Calculated properties

δ-Ni2Al3; r2SCAN; electron–phonon mass-enhancement parameter λ 0.13; partial λ of the lowest three phonon branches relative to λ_tot 24 %; SC transition temperature (Tc) 0.00 K; superconducting critical temperature Tc (anisotropic calculation) 0.00 K; electronic specific heat coefficient γ including electron-phonon enhancement 3.2 mJ/(K² mol of formula units); N(EF) for both spins 0.24 per eV per atom
Y8PtAs3Se4 (R-3m); r2SCAN; elastic stiffness C12 41.1 GPa; elastic stiffness C13 54.8 GPa; elastic stiffness C33 117 GPa; elastic stiffness C44 53.2 GPa; elastic stiffness C14 -16.5 GPa
Ag2ZnSiSe4 (I-4), P_Si; r2SCAN with HSE06 band edges; spectral width of the emission at T = 300 K (h⁺ capture, initial q = 0) 0.34 eV
Mg3Hg (P63/mmc); r2SCAN (remark: has imaginary modes); frequency of the most unstable phonon mode -92 cm⁻¹; upper limit of the phonon spectrum 306 cm⁻¹
K2RaAm2O7 (I4/mmm); r2SCAN; hole eff. mass (ab plane) 6.1 m₀; effective hole mass along the crystallographic c axis 31 m₀
Ba4ZrAs4 (P42/nmc), for T = 600 K; r2SCAN+rVV10; frequency at 50% cumulative lattice thermal conductivity for 100 nm grains 32 cm⁻¹; frequency at 90% cumulative lattice thermal conductivity for 100 nm grains 81 cm⁻¹
magnesium manganese(III) oxide (I41/a); r2SCAN+U; rms vibrational amplitude of magnesium in the c direction at 298 K 0.071 Å; 298 K rms displacement ⟨u_⊥c²⟩^(1/2) of magnesium atoms 0.074 Å; rms vibrational amplitude of manganese in the c direction at 298 K 0.060 Å; 298 K rms displacement ⟨u_⊥c²⟩^(1/2) of manganese atoms 0.067 Å; rms vibrational amplitude of oxygen in the c direction at 298 K 0.069 Å; 298 K rms displacement ⟨u_⊥c²⟩^(1/2) of oxygen atoms 0.078 Å
SrCa3S4 (P4/mmm); PBEsol (remark: without LO-TO splitting); maximum zone-center phonon frequency (no LO-TO splitting) 285 cm⁻¹